Simulation summary

Formula  Space group  Theory  Relative weight of the Wigner coherence term in κ$_{lat}$ at 300 K (BTE with the HSE06 hybrid functional) [%]  Ratio of κ$_{L}$ along the most conductive direction to that along the least conductive at 300 K (Boltzmann transport, HSE06)  Lattice contribution to the thermal conductivity at 300 K, minimized over direction (Boltzmann equation, HSE06 hybrid functional) [W/m·K]  Mode-averaged phonon linewidth normalized by frequency at 300 K with the HSE06 hybrid functional [%]  Average lattice thermal conductivity at 300 K (HSE06) [W/m·K]
orthorhombic CaSc$_{2}$O$_{4}$  Pmmn  Boltzmann equation in the hybrid HSE06  12.44  1.79  4.15  2.1  6.22
Ca2SnO4  Pmc21  Boltzmann equation in the hybrid HSE06  14.00  3.07  2.36  2.8  4.26